r²SCAN+rVV10 run on As1 O6 Si1 Tl1 [No. 149] finished: magnetic moment = 0.00 μB/formula unit